formula, symmetry, method, "CV,m at 50 K [J/(mol K)]", "CV,m at 100 K [J/(mol K)]", "CV,m at 200 K [J/(mol K)]", "CV,m at 298 K [J/(mol K)]", "CV,m at 600 K [J/(mol K)]", "CV,m at 1000 K [J/(mol K)]", measured
HfO2, P42/nmc, r2SCAN meta-GGA, 11.4, 25.5, 45.3, 56.7, 69.0, 72.6, HfO2 (phase not stated): heat capacity = 60.25 J/(mol K) (298.15 K)
rhombohedral Sb₂Se₃, #166, r2SCAN+rVV10, 65.0, 101.5, 118.0, 121.5, 124.0, 124.5, Sb2Se3 (Pnma): heat capacity = 127 J/(mol K) (298 K)
NaIO₃, #62, r2SCAN meta-GGA, 24.5, 54.0, 84.5, 99.5, 116.0, 121.5, heat capacity = 92.1 J/(mol K) (298 K)
AlPO₄·2H₂O, #14, r2SCAN meta-GGA, 14, 47, 110, 154, 220, 252, "AlPO4(H2O)2 (variscite, Pbca): heat capacity = 165.98 J/(mol K) (298 K)"
half-Heusler NdPdBi, -, r2SCAN+rVV10, 37.5, 61.5, 71.1, 73.2, 74.4, 74.7, -
chalcopyrite ZnSiSb₂, -, r2SCAN+rVV10, 33.6, 61.2, 84.8, 92.4, 97.6, 99.2, -
Sr₆CdSn(BO₃)₆, #148, r2SCAN meta-GGA, 106, 266, 445, 544, 691, 752, -
Ni₂HfSnO₆, #146, r2SCAN+U, 23, 73, 152, 192, 232, 243, -